Simulation summary

AgCuAl2Te4 (I-42m); r²SCAN (remark: signs depend on the cell's orientation); second-harmonic coefficient (d14): -39.5 pm/V
tetragonal K5Pr4Si4O16F (I-4); r²SCAN (remark: signs depend on the cell's orientation); second-harmonic coefficient (d31): -0.18 pm/V; second-harmonic coefficient (d14): 0.05 pm/V
monoclinic Te2O5 (P21); r²SCAN (remark: signs depend on the cell's orientation); second-harmonic coefficient (d23): -12.3 pm/V; second-harmonic coefficient (d22): -11.4 pm/V; second-harmonic coefficient (d14): 11.1 pm/V; second-harmonic coefficient (d16): -6.73 pm/V
triclinic BiGeF5 (P1); r²SCAN (remark: signs depend on the cell's orientation); second-harmonic coefficient (d11): -0.41 pm/V; second-harmonic coefficient (d32): 0.35 pm/V; second-harmonic coefficient (d23): -0.29 pm/V; second-harmonic coefficient (d16): -0.21 pm/V